We ran r2SCAN on Ga2Cr5Ti in P-4m2 and found that its magnetization is 0.12 T and its spin polarization at the Fermi level is -39 %.